Calculated properties

formula, symmetry, functional, result
orthorhombic Y2NiRhAl4, No. 38, r2SCAN meta-GGA, Ni-site V_zz 2.49 ×10²¹ V/m²; η_Q(Ni) 0.70; magnitude of the Ni quadrupole coupling constant 9.76 MHz; highest ν_NQR(Ni) 5.26 MHz; Rh-site V_zz 1.83 ×10²¹ V/m²; η_Q(Rh) 0.37
YWFe11, Imm2, r2SCAN meta-GGA, Y-site V_zz 0.85 ×10²¹ V/m²; η_Q(Y) 0.18; W-site V_zz -15.0 ×10²¹ V/m²; η_Q(W) 0.84
AgHgPS4, Pc, r2SCAN meta-GGA, Ag-site V_zz 4.02 ×10²¹ V/m²; η_Q(Ag) 0.21; P-site V_zz -0.33 ×10²¹ V/m²; η_Q(P) 0.36
BaMg2Ir2, I4/mmm, r2SCAN meta-GGA, Ba-site V_zz 4.74 ×10²¹ V/m²; η_Q(Ba) 0.00; magnitude of the Ba quadrupole coupling constant 27.1 MHz; highest ν_NQR(Ba) 13.5 MHz; Mg-site V_zz 0.91 ×10²¹ V/m²; η_Q(Mg) 0.00
cubic PdAu7, No. 225, r2SCAN meta-GGA, Pd-site V_zz 0.00 ×10²¹ V/m²
MgNiPt2, Cmmm, r2SCAN meta-GGA, Mg-site V_zz -0.69 ×10²¹ V/m²; η_Q(Mg) 0.43; magnitude of the Mg quadrupole coupling constant 3.30 MHz; highest ν_NQR(Mg) 0.958 MHz; Ni-site V_zz -2.39 ×10²¹ V/m²; η_Q(Ni) 0.35
hexagonal Nb2Fe3Pt, No. 194, r2SCAN meta-GGA, Nb-site V_zz 3.19 ×10²¹ V/m²; η_Q(Nb) 0.00; magnitude of the Nb quadrupole coupling constant 24.7 MHz; highest ν_NQR(Nb) 4.12 MHz; Fe-site V_zz -3.56 ×10²¹ V/m²; η_Q(Fe) 0.95
monoclinic Au(AsF6)F, No. 14, r2SCAN+rVV10, As-site V_zz -4.37 ×10²¹ V/m²; η_Q(As) 0.38; magnitude of the As quadrupole coupling constant 32.9 MHz; highest ν_NQR(As) 16.8 MHz
rhombohedral Fr2Hf(BO3)2, No. 166, r2SCAN meta-GGA, Fr-site V_zz 19.0 ×10²¹ V/m²; η_Q(Fr) 0.00; Hf-site V_zz 9.24 ×10²¹ V/m²; η_Q(Hf) 0.00; magnitude of the Hf quadrupole coupling constant 753 MHz; highest ν_NQR(Hf) 161 MHz
triclinic CsSb2Br7, No. 2, r2SCAN+rVV10, Cs-site V_zz 1.01 ×10²¹ V/m²; η_Q(Cs) 0.20; magnitude of the Cs quadrupole coupling constant 0.084 MHz; highest ν_NQR(Cs) 0.018 MHz
trigonal NiPdCl6, No. 163, r2SCAN+U+rVV10, Ni-site V_zz 0.38 ×10²¹ V/m²; η_Q(Ni) 0.01; magnitude of the Ni quadrupole coupling constant 1.49 MHz; highest ν_NQR(Ni) 0.743 MHz; Cl-site V_zz 24.0 ×10²¹ V/m²; η_Q(Cl) 0.60
tetragonal BaCoRuGe2, No. 119, r2SCAN meta-GGA, Ba-site V_zz -13.9 ×10²¹ V/m²; η_Q(Ba) 0.01; magnitude of the Ba quadrupole coupling constant 79.3 MHz; highest ν_NQR(Ba) 39.7 MHz; Co-site V_zz -0.83 ×10²¹ V/m²; η_Q(Co) 0.28
monoclinic CrSeS, No. 11, r2SCAN+rVV10, Cr-site V_zz -0.80 ×10²¹ V/m²; η_Q(Cr) 0.17; magnitude of the Cr quadrupole coupling constant 2.91 MHz; highest ν_NQR(Cr) 1.46 MHz; Se-site V_zz -5.56 ×10²¹ V/m²; η_Q(Se) 0.43
GdNiSb2, P4/nmm, r2SCAN meta-GGA, Gd-site V_zz -3.71 ×10²¹ V/m²; η_Q(Gd) 0.00; magnitude of the Gd quadrupole coupling constant 114 MHz; highest ν_NQR(Gd) 56.9 MHz; Ni-site V_zz 1.08 ×10²¹ V/m²; η_Q(Ni) 0.00
Ba2NpSnS6, P21/c, r2SCAN+rVV10, Ba-site V_zz -4.32 ×10²¹ V/m²; η_Q(Ba) 0.85; magnitude of the Ba quadrupole coupling constant 24.6 MHz; highest ν_NQR(Ba) 13.7 MHz; Sn-site V_zz 1.05 ×10²¹ V/m²; η_Q(Sn) 0.96
monoclinic Sr3Ag4Al2, No. 12, r2SCAN meta-GGA, Al-site V_zz 1.88 ×10²¹ V/m²; η_Q(Al) 0.60; magnitude of the Al quadrupole coupling constant 6.68 MHz; highest ν_NQR(Al) 1.89 MHz
La3NiPd2Sn3, P-62m, r2SCAN meta-GGA, Sn-site V_zz 9.12 ×10²¹ V/m²; η_Q(Sn) 0.04
HfNiGe2, P4/nmm, r2SCAN meta-GGA, Hf-site V_zz -6.31 ×10²¹ V/m²; η_Q(Hf) 0.00; magnitude of the Hf quadrupole coupling constant 514 MHz; highest ν_NQR(Hf) 110 MHz; Ni-site V_zz 2.75 ×10²¹ V/m²; η_Q(Ni) 0.00
Sc6RuGa5, Cmmm, r2SCAN meta-GGA, Ru-site V_zz 2.40 ×10²¹ V/m²; η_Q(Ru) 0.34; magnitude of the Ru quadrupole coupling constant 26.7 MHz; highest ν_NQR(Ru) 7.84 MHz
ZnCoSnF6, P312, r2SCAN+U, Zn-site V_zz 1.29 ×10²¹ V/m²; η_Q(Zn) 0.00; magnitude of the Zn quadrupole coupling constant 3.81 MHz; highest ν_NQR(Zn) 1.14 MHz; Co-site V_zz 9.58 ×10²¹ V/m²; η_Q(Co) 0.00
monoclinic PdSb, No. 11, r2SCAN meta-GGA, Pd-site V_zz -2.60 ×10²¹ V/m²; η_Q(Pd) 0.72; magnitude of the Pd quadrupole coupling constant 41.5 MHz; highest ν_NQR(Pd) 11.5 MHz; Sb-site V_zz -6.65 ×10²¹ V/m²; η_Q(Sb) 0.13
orthorhombic Fr2Li2HfPo4, No. 21, r2SCAN+rVV10, Fr-site V_zz -7.77 ×10²¹ V/m²; η_Q(Fr) 0.57; Hf-site V_zz 1.59 ×10²¹ V/m²; η_Q(Hf) 0.26; magnitude of the Hf quadrupole coupling constant 130 MHz; highest ν_NQR(Hf) 27.6 MHz
KSn, I41/acd, r2SCAN meta-GGA, Sn-site V_zz -5.48 ×10²¹ V/m²; η_Q(Sn) 0.72
monoclinic C13H10BrNO, No. 4, r2SCAN+rVV10, O-site V_zz 13.3 ×10²¹ V/m²; η_Q(O) 0.45; magnitude of the O quadrupole coupling constant 8.22 MHz; highest ν_NQR(O) 2.38 MHz; N-site V_zz -7.61 ×10²¹ V/m²; η_Q(N) 0.07